| Compound | Symmetry | Functional | Permittivity at 633 nm (ε1) | Permittivity at 633 nm (ε2) |
|---|---|---|---|---|
| orthorhombic SnSb2Te4 | Cmcm | r2SCAN+rVV10 | -3.4 | 41 |